Computed values

Sr2Ga7Si (P-4m2)
functional: DFT (r2SCAN)
imaginary part of the dielectric constant due to interband transitions at 3 eV: 21
imaginary part of the dielectric constant due to interband transitions at 5 eV: 5.7

SrPt2ZnGe (I-4m2, No. 119)
functional: DFT-PBEsol
average volume per atom: 19.6 Å^3/atom

BaCd2Sb2 (Pnma), temperature: 300
functional: Boltzmann equation in r²SCAN
mean phonon thermal conductivity at 300 K calculated with the r2SCAN functional: 0.63 W m⁻¹ K⁻¹
worst-direction phonon thermal conductivity kph at 300 K (Boltzmann transport, r2SCAN): 0.45 W m⁻¹ K⁻¹
κL,max/κL,min at 300 K (r2SCAN, BTE): 2.08
mean fractional phonon linewidth at T = 300 K from r²SCAN Boltzmann transport calculations: 4.33 %
Wigner coherence term as a fraction of the total lattice thermal conductivity at 300 K (r2SCAN, Boltzmann transport): 22.26 %

GaAl2N3 (P63mc, No. 186)
functional: DFT (r2SCAN)
average volume per atom: 10.7 Å^3/atom